crystal; space group; system; method; result
Li2O6PbRh2; C2/m; -; r²SCAN; "minimum Li–O interatomic distance 2.01 Å; minimum Rh–O interatomic distance 2.04 Å; minimum Pb–O interatomic distance 2.17 Å"
Co30Lu6P19; P-6; -; r²SCAN; "5d-projected local density of states at the Fermi level per eV per lutetium atom 0.25; 4f-projected local density of states at the Fermi level per eV per lutetium atom 0.003; 3d-projected local density of states at the Fermi level per eV per cobalt atom 0.42; 3p-projected local density of states at the Fermi level per eV per phosphorus atom 0.12"
sodium tantalate (001) (orthorhombic perovskite structure) covered by CuZn(110); -; -; r²SCAN+rVV10; interfacial spacing d 2.51 Å
F7SbSr; P-1; -; r²SCAN; electron effective mass m* 0.96 mₑ
La6PtSe5; C2/m; Zr_{La} (site 1 of 2), substituted fraction x = 1/18; HSE06; electronic DOS in a window of about ±0.4 eV centered on the Fermi energy 0.440 states/eV per atom
IrP2O7; P-1; -; r²SCAN and HSE06; "high-frequency dielectric constant 3.57; ionic dielectric constant 3.25; refr. index 1.89; birefringence magnitude 0.207; sub-bandgap reflectance 0.095; electronic polarisability 13.9 Å³ per formula unit"
BaO9Pu2Rb3; Cm; -; r²SCAN+U; magnetization 0.044 T
MnNa2O8S2; C2/c; (11-1) surface, Na-terminated, with O, O and SO2 beneath; r²SCAN+U; "position of filled surface states above the valence band edge 0.11 eV; unoccupied surface-state position below the conduction band edge 0.35 eV; half the trace of the surface stress tensor (tensile positive) 0.7 N/m"